| Formula | Symmetry | System | Theory | Remark | Result |
|---|---|---|---|---|---|
| Sr4SnSe5 | I4, no. 79 | - | r2SCAN+rVV10 | without LO-TO splitting | highest phonon wavenumber at q = 0 (without LO–TO splitting) 153 cm-1 |
| ordered PdIn0.75Ga0.25 | P4/mmm, no. 123 | - | DFT (r2SCAN) | - | density of electronic states at εF 0.34 per eV per atom |
| Mg2ZrTiN4 | P2/m | - | DFT (r2SCAN) | - | electron effective mass along [010] 0.37 m_0; me* (10° from [101]) 0.44 m_0; me* (10° from [10−1]) 0.85 m_0 |
| SiAs12O20 | I-4, no. 82 | wavelength: 248, thickness: 2000, diameter: 50, bias: 3, gap: HSE06, bands: semilocal | HSE06, with r2SCAN's spin-orbit correction | - | calculated band gap energy Eg of the photodiode material 4.89 eV |
| Y3Mg3Ag2Zn | P-62m | - | DFT (r2SCAN) | - | interband part of Im ε(ω) at a photon energy of 3 eV 6.9; interband part of Im ε(ω) at a photon energy of 5 eV 5.5 |
| MnPdGe | Pnma, no. 62 | (201) surface | DFT (r2SCAN) | - | E_surf 1.22 J/m^2 |
| LaSc2N | R-3m | on the lattice of YSc2N | DFT (PBEsol) | - | average nearest-neighbor distance ⟨dNN⟩ 2.473 Å; average nearest-neighbor distance at the 12-coordinate La site 3.384 Å |
| MnZr2TaO8 | C2/m | - | r2SCAN+U | - | C11 406 GPa; C12 22.4 GPa; C13 111 GPa; C22 412 GPa; C23 180 GPa; C33 401 GPa |
| CoB | Pnma, no. 62 | - | DFT (r2SCAN) | - | longest center-to-vertex distance in the Co coordination polyhedron 2.128 Å |
| In(SO4)(OH) | C2/c, no. 15 | - | r2SCAN shifted to the HSE06 gap | - | energy at which direct absorption first reaches 1 per micrometre 6.01 eV; calculated offset of the absorption onset above the band gap 0.62 eV; energy at which direct absorption first reaches 10 per micrometre 7.34 eV; α_dir(589 nm) 0.00 per μm; limiting efficiency of a 0.5-micrometre-thick solar cell based on the direct absorption spectrum 0.0 % |
| Ba3In2O5F2 | I4/mmm, no. 139 | n-type conduction | HSE06 + SOC | - | Seebeck coefficient α for a doping density of 1e+18/cm³ at 300 K -377 uV/K; Seebeck coefficient α for a doping density of 1e+19/cm³ at 300 K -190 uV/K; Seebeck coefficient α for a doping density of 1e+20/cm³ at 300 K -61 uV/K |
| ScI3 | R-3, no. 148 | for T = 300 K | r2SCAN+rVV10 | - | median velocity of phonons carrying heat along the best-conducting direction 1.1 km/s; median relaxation time of heat-carrying phonons along the highest-κ direction 11 ps |
| NaCe4N5 | C2/m, no. 12 | - | hybrid DFT (HSE06) | - | calculated bandgap 0.14 eV |
| Ni3Cu | I4/mmm, no. 139 | - | DFT (r2SCAN) | - | min. optical phonon freq. at Γ (imag. as negative) 204.4 cm-1 |
| hP12-WB2 | P63/mmc, no. 194 | - | r2SCAN + SOC | The undoped crystal's own electrons and holes change the coefficient by 10 μV/K or more up to 10²¹ per cm³ at 300 K, up to 10²¹ at 600 K and up to 10²¹ at 900 K, and the second set's often at heavier doping and lower temperature too. Those values, of which some even have their sign reversed, hang on the overlap, and on giving electrons and holes the same relaxation time. r2SCAN can close a real gap | intrinsic carrier concentration at 300 K 8.3e+21 cm^-3; intrinsic carrier concentration at 600 K 8.4e+21 cm^-3; intrinsic carrier concentration at 900 K 8.4e+21 cm^-3 |
| Zr3NbIn2C2 | P3m1, no. 156 | - | HSE12 | - | mean atomic volume 17.4 Å3/atom |